Calculated properties

According to r2SCAN+rVV10 shifted to the HSE06 gap, C15H8ClFO2 [P-1] has an E_onset (direct absorption, α = 1/μm) of 3.77 eV, a calculated absorption onset relative to the band gap of 0.11 eV, an E_onset (direct absorption, α = 10/μm) of 3.78 eV, a direct absorption coefficient at 589 nm of 0.00 per μm and a limiting efficiency of a 0.5-micrometre-thick solar cell based on the direct absorption spectrum of 0.3 %.
According to DFT-PBEsol, Cu3Au-type Cu3Pt has a density of states within about 0.2 eV of the Fermi energy of 0.497 states/eV per atom, an avg. Fermi velocity v_F of 5.492 10⁵ m/s, an isotropically averaged Drude plasma energy of 6.623 eV and a ρ × λ (directional average) of 8.526 10⁻¹⁶ Ω m².
At the DFT-r2SCAN level, SnMgF6 [R-3, No. 148] (temperature: 300 K) shows a phonon frequency below which 50% of the heat is carried of 68 cm-1 and a phonon frequency below which 90% of the heat is carried of 189 cm-1.
At the DFT-r2SCAN level, Fe3Th7 [P6_3mc, No. 186] shows an abs(m_spin) on Fe (SOC) of 0.96 Bohr magnetons.
At the mTASK level, KCN5O2 [Cc, No. 9] shows a calculated band gap E_g of 3.94 eV.
At the DFT-r2SCAN level, MnMoSc [Imma, No. 74] shows a formation enthalpy of -0.02 eV per atom.
At the DFT-r2SCAN level, In5Y3 [Cmcm, No. 63] shows an ε″ (interband, 3 eV) of 14 and an ε″ (interband, 5 eV) of 8.2.
According to r2SCAN+rVV10 with HSE06 band edges, a vacancy on the Al sublattice (V_{Al}) in AlZnSbTe [R3m, No. 160] (remark: further charges may be stable) has a number of unpaired spins in charge state +1 of 0.00, a number of unpaired spins in charge state -2 of 1 and a number of unpaired spins in charge state -3 of 0.00.
At the r2SCAN+rVV10 level, C6H6N2OS2 [P2_1, No. 4] shows a carbon 2p occupation number per atom of 2.8, a normalized first moment of the occupied C 2p projected density of states about the VBM of -4.96 eV, a hydrogen 1s occupation number per atom of 0.6, a normalized first moment of the occupied H 1s projected density of states about the VBM of -6.37 eV, an oxygen 2p occupation number per atom of 4.7 and a normalized first moment of the occupied O 2p projected density of states about the VBM of -4.25 eV.
At the DFT-HSE06 level, Pd2As2O7 [C2/c, No. 15] shows a calculated min. direct gap of 2.86 eV and a bandgap calculated with spin–orbit coupling (SOC) of 2.72 eV.
At the DFT-r2SCAN level, amorphous Si–Hf–Nb–Ga–O (17.9 at.% Si, 8.3 at.% Hf, 4.3 at.% Nb, 2.6 at.% Ga and 66.9 at.% O) (remark: a learned potential made the glass) shows a dielectric constant κ (static) of 8.378.
At the r2SCAN+U level, GdCrO3 [Pnma] shows a formation enthalpy of -3.17 eV per atom.
According to r2SCAN+rVV10, the (1 0 1) surface plane of AlBi2Se2BrCl4 [P-1, No. 2] (top layer half a plane of Br, then Cl) has an E_SS − E_V (filled surface states) of 0.40 eV, a lowest empty surface level below the bottom of the conduction band of 0.26 eV and an isotropic surface stress f (tensile positive) of 0.1 N/m.
According to DFT-r2SCAN, CoMgB4 [P6/mmm, No. 191] has a modulus of elasticity in shear of 115 GPa and a Young's modulus of elasticity of 284 GPa.
According to DFT-HSE06, Rb2GeTeO6 [Imma] has a calculated band gap E_g of 1.71 eV.
At the r2SCAN+U+rVV10 level, Cu2Ca3O4Br2 [I4/mmm, No. 139] shows a magnitude of e²qQ/h at the O site of 6.19 MHz, a max. NQR freq. (O) of 1.82 MHz, a bromine electric field gradient (V_zz) of -0.98 ×10²¹ V/m², a Br-site field-gradient asymmetry parameter of 0.00, a magnitude of e²qQ/h at the Br site of 7.29 MHz and a max. NQR freq. (Br) of 3.64 MHz.